[the filling of voids (a learned potential's choice of filling)] CrTiF6 (I4/mmm): potassium atoms accommodated per host formula unit = 1